Calculated properties

Ge$_3$Si$_6$C [Imm2, no. 44], neutral C-on-Ge antisite (C$_{Ge}$) (site 2 of 3), 50-atom cell, μ$_i$ = μ$_i$(pure element); r2SCAN+D3(BJ)-ATM; formation energy E$_f$ 0.52 eV